Calculated properties

NaYbFeO3 in C2/m; hybrid DFT (HSE06); calculated min. direct gap 2.16 eV